DFT results

ThAuSi (P-6m2), (10-12) surface; r²SCAN; surface energy 1.59 J/m^2
Y2CuO2I3 (P4/nmm), (001) surface, another cut; r2SCAN+rVV10; surface energy 0.13 J/m^2